Calculated properties

KBeF3 (Pnma) was studied in r²SCAN+rVV10, where its volume of the conventional unit cell (Z = 4) equals 278.0 Å³.